First-principles data

HSE06 run on Ga4GeSb2Te (I-42m) finished: magnetic moment per atom = 0.00 μ_B/atom
HSE06 run on ordered MnAl0.5Ga0.5 (P4/mmm) finished: magnetic moment per atom = 2.02 μ_B/atom